Simulation summary

crystal, space group, functional, result
monoclinic Sr2Mg2SiGe, P21/m, PBEsol, unit cell volume 304.3 Å³; number of formula units Z 2
NaCrHfTe4, Cm, r2SCAN, unit cell volume 439.5 Å³; number of atoms in the cell 14
cubic Sc5AgSe8, F-43m, LDA, unit cell volume (Z = 4) 1336 Å³
Zr2Rh4NiIr, Cmmm, MACE-MPA-0 (machine-learned potential), unit cell volume 246.1 Å³; number of atoms in the cell 16
CrB-type YSi, Cmcm, PBEsol, unit cell volume 168.5 Å³; number of formula units Z 4
monoclinic SnSi3Ge4, Pm, PET-MAD-S 1.6 (machine-learned potential), unit cell volume 185.6 Å³; number of formula units Z 1
cubic Ni4TiGe3, Im-3m, r2SCAN, unit cell volume 200.1 Å³; number of atoms in the cell 16
FeCo3Al2, P4/mmm, r2SCAN, unit cell volume (Z = 1) 68.52 Å³
orthorhombic Rb2PdPb5, Cmcm, r2SCAN+rVV10, unit cell volume (Z = 4) 1264 Å³; volume per atom 39.49 Å³
monoclinic PtNi3Si4, P21, PBE, unit cell volume (16 atoms) 208.9 Å³
monoclinic LuSc3C3, Cc, HSE06, unit cell volume 391.4 Å³; number of atoms in the cell 28
monoclinic Al2SnGeSe3S, Cm, r2SCAN, unit cell volume (16 atoms) 388.1 Å³
tetragonal ZrTi3Hg5, I4mm, r2SCAN+rVV10, unit cell volume 346.0 Å³; number of atoms in the cell 18
trigonal HgZn3S3Te, P3m1, PET-MAD-S 1.6 (machine-learned potential), unit cell volume 186.5 Å³; number of atoms in the cell 8
monoclinic Sc6AgAl3, P21/m, r2SCAN, unit cell volume (Z = 2) 411.4 Å³
Ga4SbAs3, P3m1, PBE, unit cell volume 203.6 Å³; number of formula units Z 1; volume per atom 25.45 Å³
tetragonal SrAuSb, I41md, r2SCAN+rVV10, unit cell volume 339.8 Å³; number of atoms in the cell 12
rhombohedral PbSnTeSe, R3m, r2SCAN+rVV10, unit cell volume (hexagonal axes) 364.0 Å³; number of formula units Z 3
tetragonal TiCoPtAl, I-4m2, HSE06, unit cell volume (Z = 2) 107.8 Å³
rhombohedral RuNiGe4, R-3m, SevenNet-l3i5 (machine-learned potential), unit cell volume (hexagonal axes) 291.6 Å³; number of formula units Z 3
orthorhombic AgTaNbMo3, Cmm2, PBEsol, unit cell volume (12 atoms) 194.6 Å³
tetragonal Na2HgSnSe4, I-4, r2SCAN, unit cell volume 493.8 Å³; number of formula units Z 2
orthorhombic CaAuZn2Ga, Fmm2, r2SCAN, unit cell volume (20 atoms) 388.8 Å³; volume per atom 19.44 Å³
Hg3Zn5Se8, Pm, PET-MAD-S 1.6 (machine-learned potential), unit cell volume 403.2 Å³; number of atoms in the cell 16